Calculated properties

Q: What does HSE06 with spin–orbit coupling give for K2NaInAs2 (Ibam)?
A: The undoped conductivity over relaxation time (900 K) is 0.0016 ×10¹⁸ per Ω m s.

Q: What does r2SCAN give for lithium hexafluorostannate (P3̄1m)?
A: The lowest optical phonon at the zone centre (negative if imaginary) is 175.3 cm⁻¹, the mean electronic relative permittivity is 2.171, the long-wavelength refractive index (mean over directions) is 1.474 and the birefringence (extraordinary less ordinary index) is 0.003.

Q: What does r2SCAN+rVV10 give for an orthorhombic ScAlO₃(001)/trigonal Hf₂N₂S(011̄1) junction?
A: The work of separation is 1.23 J/m², the shortest distance across is 2.07 Å and the interface dipole is -0.393 eV.

Task: estimate the r2SCAN result for sodium thiocyanate (Pnma) (remark: without LO-TO splitting).
Answer: highest zone-center phonon 2112 cm⁻¹

Q: What does r2SCAN give for KAgGaF₆ (C2)?
A: The field gradient Vzz (K) is -1.02 ×10²¹ V/m², the field gradient's asymmetry (K) is 0.43, the quadrupole coupling size (K) is 1.49 MHz, the highest NQR line (K) is 0.768 MHz, the field gradient Vzz (Ag) is -22.8 ×10²¹ V/m² and the field gradient's asymmetry (Ag) is 0.30.

Task: estimate the r2SCAN+rVV10 with HSE06 band edges result for rhombohedral Bi₂Te₂S(0001) with a mullite-type Bi₂Al₄O₉(010) overlayer.
Answer: valence offset (film less substrate) -1.00 eV and conduction offset (film less substrate) 2.62 eV

Task: estimate the r2SCAN shifted to the HSE06 gap result for Zn₂GeSiN₄ (I4̄).
Answer: refractive index at long wavelengths 2.17, electronic permittivity 4.73, refractive index at 589 nm 2.22, birefringence at long wavelengths 0.006, birefringence at 589 nm 0.005 and Abbe number 33

Q: What does r2SCAN+rVV10 give for Ge₂SiSe₆ (C2/c)?
A: The lattice thermal conductivity in its best direction at 300 K by the Boltzmann equation in r2SCAN is 1.26 W/(m K).

Q: What does r2SCAN give for RaMn2P2 (I4/mmm)?
A: The electron effective mass is 0.42 electron masses.

Q: What does PBEsol give for the (112̄0) surface plane of BaPdAg₂ (R3̄m) (thickness t = 6.9 Å)?
A: The calculated band gap is 0.00 eV.

Task: estimate the r2SCAN result for dinickel germanide (P6̄2m).
Answer: volume 11.7 Å³ per atom

Q: What does r2SCAN give for YPt₄In₄ (P6₃/mmc)?
A: The unscreened plasma energy of free electrons is 5.06 eV, the least unscreened plasma energy over polarisations is 2.74 eV, the lowest plasmon is 12.35 eV, the plasmonic quality −ε1/ε2 at 633 nm is 0.31, the sunlight absorbed by an opaque piece is 40 % and the daylight through a 10 nm film is 31 %.